First-principles data

compound  space group  functional  remark  result
La2Y2PtCu3  Cm  PBEsol  -  volume of the conventional unit cell (32 atoms) 718.9 Å³
orthorhombic PdSe2  Pbca  optB88-vdW  -  volume of the conventional unit cell 266.5 Å³; number of atoms in the cell 12
tetragonal Fe2CoNi  P4/mmm  PET-OMat-S (machine-learned potential)  -  volume of the conventional unit cell (Z = 1) 45.79 Å³; volume per atom 11.45 Å³
orthorhombic Pd4Mn5  Immm  MACE-MPA-0 (machine-learned potential)  not the ground state  volume of the conventional unit cell (18 atoms) 270.2 Å³
triclinic La4CuAl3O12  P-1  r2SCAN  -  volume of the conventional unit cell (Z = 1) 222.2 Å³
trigonal Ga6P5As  P3m1  PBEsol  -  volume of the conventional unit cell (Z = 1) 246.1 Å³; volume per atom 20.51 Å³
orthorhombic Mg3NiC4  Immm  PET-OMat-S (machine-learned potential)  -  volume of the conventional unit cell (16 atoms) 172.4 Å³
elpasolite K2NaRhF6  -  PBE  -  volume of the conventional unit cell (Z = 4) 616.0 Å³
hexagonal La2O3  P-3m1  SevenNet-0 (machine-learned potential)  -  volume of the conventional unit cell 83.08 Å³; number of formula units Z 1; volume per atom 16.62 Å³
rhombohedral AlSbO3  R-3  r2SCAN  -  volume of the conventional unit cell (hexagonal axes, 30 atoms) 443.1 Å³
K4Na4O2I3Cl  Amm2  MACE-MPA-0 (machine-learned potential)  -  volume of the conventional unit cell (28 atoms) 861.3 Å³
orthorhombic Ga2TaAsO8  Cmmm  SevenNet-l3i5 (machine-learned potential)  -  volume of the conventional unit cell (Z = 2) 256.4 Å³